First-principles data

crystal, symmetry, functional, result
Si7Sn, I-42m, PET-OMAD-S (machine-learned potential), lowest zone-center optical phonon frequency (negative if imaginary) 94.65 cm^-1; isotropically averaged linear thermal expansion coefficient (TEC) at 300 K 1.722 ppm/K; Grüneisen γ(300 K) 0.256; heat capacity C_p at 300 K 166.16 J/(mol K); third-law entropy at 298.15 K 188.32 J/(mol K)
AlRhO3, P63/mmc, "r²SCAN, harmonic, at constant volume", C_V(298 K) from r2SCAN harmonic phonons 82.0 J/(mol K)